{"compound": "quadruple perovskite Co4Cu3O12Y", "method": "r2SCAN+U", "principal EFG component V_zz at the Y site [×10²¹ V/m²]": 0.00, "principal EFG component V_zz at the Cu site [×10²¹ V/m²]": -12.7, "electric field gradient asymmetry η at the copper nucleus": 0.25, "magnitude of C_Q(Cu) [MHz]": 67.7, "highest-frequency Cu NQR line [MHz]": 34.2, "principal EFG component V_zz at the Co site [×10²¹ V/m²]": -2.59}
{"compound": "hafnium bismuth phosphide Hf2BiP", "space_group": "R3m", "method": "r²SCAN", "principal EFG component V_zz at the Bi site [×10²¹ V/m²]": -5.09, "electric field gradient asymmetry η at the bismuth nucleus": 0.00, "magnitude of C_Q(Bi) [MHz]": 52.0, "highest-frequency Bi NQR line [MHz]": 8.66, "principal EFG component V_zz at the P site [×10²¹ V/m²]": -0.15, "electric field gradient asymmetry η at the phosphorus nucleus": 0.00}
{"compound": "SrPtO3", "space_group": "Pnma", "method": "r²SCAN", "principal EFG component V_zz at the Sr site [×10²¹ V/m²]": -5.00, "electric field gradient asymmetry η at the strontium nucleus": 0.77, "magnitude of C_Q(Sr) [MHz]": 36.9, "highest-frequency Sr NQR line [MHz]": 5.85}
{"compound": "MgMn3Cl8", "space_group": "R-3m", "method": "r2SCAN+U+rVV10", "principal EFG component V_zz at the Mg site [×10²¹ V/m²]": 0.22, "electric field gradient asymmetry η at the magnesium nucleus": 0.00, "magnitude of C_Q(Mg) [MHz]": 1.07, "highest-frequency Mg NQR line [MHz]": 0.320, "principal EFG component V_zz at the Mn site [×10²¹ V/m²]": 0.89, "electric field gradient asymmetry η at the manganese nucleus": 0.17}
{"compound": "niobium iron silicide NbFe4Si2", "space_group": "P42/mnm", "method": "r²SCAN", "principal EFG component V_zz at the Nb site [×10²¹ V/m²]": 6.11, "electric field gradient asymmetry η at the niobium nucleus": 0.82, "magnitude of C_Q(Nb) [MHz]": 47.3, "highest-frequency Nb NQR line [MHz]": 7.43, "principal EFG component V_zz at the Fe site [×10²¹ V/m²]": 4.18, "electric field gradient asymmetry η at the iron nucleus": 0.76}
{"compound": "intermetallic Sr2Pt3InSn4", "space_group": "P-4m2", "method": "r²SCAN", "principal EFG component V_zz at the Sr site [×10²¹ V/m²]": 2.69, "electric field gradient asymmetry η at the strontium nucleus": 0.51, "magnitude of C_Q(Sr) [MHz]": 19.9, "highest-frequency Sr NQR line [MHz]": 3.24, "principal EFG component V_zz at the In site [×10²¹ V/m²]": -9.35, "electric field gradient asymmetry η at the indium nucleus": 0.00}
{"compound": "Ac2PbS8Si2", "space_group": "Cc", "method": "r2SCAN+rVV10", "principal EFG component V_zz at the Pb site [×10²¹ V/m²]": 19.6, "electric field gradient asymmetry η at the lead nucleus": 0.79}
{"compound": "B2F8InNa", "space_group": "P-3", "method": "r²SCAN", "principal EFG component V_zz at the Na site [×10²¹ V/m²]": -0.34, "electric field gradient asymmetry η at the sodium nucleus": 0.00, "magnitude of C_Q(Na) [MHz]": 0.844, "highest-frequency Na NQR line [MHz]": 0.422, "principal EFG component V_zz at the In site [×10²¹ V/m²]": 0.27, "electric field gradient asymmetry η at the indium nucleus": 0.00}
{"compound": "Pt5ZnGe", "space_group": "P4/mmm", "method": "r²SCAN", "principal EFG component V_zz at the Zn site [×10²¹ V/m²]": -0.20, "electric field gradient asymmetry η at the zinc nucleus": 0.00, "magnitude of C_Q(Zn) [MHz]": 0.582, "highest-frequency Zn NQR line [MHz]": 0.174, "electric field gradient asymmetry η at the germanium nucleus": 0.00}
{"compound": "lithium iron oxide Li3Fe2O6", "space_group": "C2/m", "method": "r2SCAN+U", "principal EFG component V_zz at the Fe site [×10²¹ V/m²]": 0.95, "electric field gradient asymmetry η at the iron nucleus": 0.20}
{"compound": "Cu3Ag2Au2", "space_group": "C2/m", "method": "r²SCAN", "principal EFG component V_zz at the Ag site [×10²¹ V/m²]": -1.18, "electric field gradient asymmetry η at the silver nucleus": 0.33}
{"compound": "CoAlOsO6", "space_group": "P-31c", "method": "r2SCAN+U", "principal EFG component V_zz at the O site [×10²¹ V/m²]": 3.58, "electric field gradient asymmetry η at the oxygen nucleus": 0.42, "magnitude of C_Q(O) [MHz]": 2.21, "highest-frequency O NQR line [MHz]": 0.643}
{"compound": "cesium gold telluride Cs3AuTe2", "space_group": "R-3c", "method": "r2SCAN+rVV10", "principal EFG component V_zz at the Cs site [×10²¹ V/m²]": 6.00, "electric field gradient asymmetry η at the cesium nucleus": 0.48, "magnitude of C_Q(Cs) [MHz]": 0.498, "highest-frequency Cs NQR line [MHz]": 0.104, "principal EFG component V_zz at the Te site [×10²¹ V/m²]": 33.1, "electric field gradient asymmetry η at the tellurium nucleus": 0.00}
{"compound": "yttrium silver telluride YAg5Te4", "space_group": "Immm", "method": "r2SCAN+rVV10", "principal EFG component V_zz at the Y site [×10²¹ V/m²]": -1.60, "electric field gradient asymmetry η at the yttrium nucleus": 0.93}
{"compound": "cesium thallium mercury telluride CsTlHgTe2", "space_group": "P2/c", "method": "r2SCAN+rVV10", "principal EFG component V_zz at the Cs site [×10²¹ V/m²]": 1.75, "electric field gradient asymmetry η at the cesium nucleus": 0.58, "magnitude of C_Q(Cs) [MHz]": 0.145, "highest-frequency Cs NQR line [MHz]": 0.030, "principal EFG component V_zz at the Tl site [×10²¹ V/m²]": 19.9, "electric field gradient asymmetry η at the thallium nucleus": 0.34}
{"compound": "Cs3HF2", "space_group": "P-3m1", "method": "r2SCAN+rVV10", "principal EFG component V_zz at the H site [×10²¹ V/m²]": 0.017, "electric field gradient asymmetry η at the hydrogen nucleus": 0.00, "magnitude of C_Q(H) [MHz]": 0.0012, "highest-frequency H NQR line [MHz]": 0.0009, "principal EFG component V_zz at the F site [×10²¹ V/m²]": -0.014, "electric field gradient asymmetry η at the fluorine nucleus": 0.00}
{"compound": "Y3Ni8Ga", "space_group": "R3m", "method": "r²SCAN", "principal EFG component V_zz at the Ga site [×10²¹ V/m²]": -1.90, "electric field gradient asymmetry η at the gallium nucleus": 0.00, "magnitude of C_Q(Ga) [MHz]": 7.85, "highest-frequency Ga NQR line [MHz]": 3.93}
{"compound": "Zr2V4Si3C3", "space_group": "C2/c", "method": "r²SCAN", "principal EFG component V_zz at the Zr site [×10²¹ V/m²]": -2.08, "electric field gradient asymmetry η at the zirconium nucleus": 0.77, "magnitude of C_Q(Zr) [MHz]": 8.84, "highest-frequency Zr NQR line [MHz]": 2.43}
{"compound": "O16P4Sb3V", "space_group": "Pm", "method": "r2SCAN+U", "principal EFG component V_zz at the V site [×10²¹ V/m²]": 8.02, "electric field gradient asymmetry η at the vanadium nucleus": 0.22, "magnitude of C_Q(V) [MHz]": 10.1, "highest-frequency V NQR line [MHz]": 2.15}
{"compound": "La2GeS", "space_group": "I41/amd", "method": "r2SCAN+rVV10", "principal EFG component V_zz at the La site [×10²¹ V/m²]": 7.45, "electric field gradient asymmetry η at the lanthanum nucleus": 0.82, "magnitude of C_Q(La) [MHz]": 37.1, "highest-frequency La NQR line [MHz]": 7.38, "principal EFG component V_zz at the Ge site [×10²¹ V/m²]": -2.44, "electric field gradient asymmetry η at the germanium nucleus": 0.00}
{"compound": "OP4Y5", "space_group": "I4", "method": "r²SCAN", "principal EFG component V_zz at the P site [×10²¹ V/m²]": 0.66, "electric field gradient asymmetry η at the phosphorus nucleus": 0.55, "principal EFG component V_zz at the O site [×10²¹ V/m²]": -2.55, "electric field gradient asymmetry η at the oxygen nucleus": 0.00, "magnitude of C_Q(O) [MHz]": 1.58, "highest-frequency O NQR line [MHz]": 0.474}
{"compound": "TaV2B6", "space_group": "P6/mmm", "method": "r²SCAN", "principal EFG component V_zz at the Ta site [×10²¹ V/m²]": 6.87, "electric field gradient asymmetry η at the tantalum nucleus": 0.00, "magnitude of C_Q(Ta) [MHz]": 527, "highest-frequency Ta NQR line [MHz]": 113, "principal EFG component V_zz at the V site [×10²¹ V/m²]": 2.16, "electric field gradient asymmetry η at the vanadium nucleus": 0.00}
{"compound": "intermetallic ScNi6Cu6", "space_group": "Immm", "method": "r²SCAN", "principal EFG component V_zz at the Sc site [×10²¹ V/m²]": 0.59, "electric field gradient asymmetry η at the scandium nucleus": 0.87, "magnitude of C_Q(Sc) [MHz]": 3.16, "highest-frequency Sc NQR line [MHz]": 0.621}
{"compound": "thallium lead mercury oxide Tl2PbHgO2", "space_group": "P21/m", "method": "r2SCAN+rVV10", "principal EFG component V_zz at the Pb site [×10²¹ V/m²]": -23.4, "electric field gradient asymmetry η at the lead nucleus": 0.03, "principal EFG component V_zz at the O site [×10²¹ V/m²]": 0.98, "electric field gradient asymmetry η at the oxygen nucleus": 0.73, "magnitude of C_Q(O) [MHz]": 0.604, "highest-frequency O NQR line [MHz]": 0.167}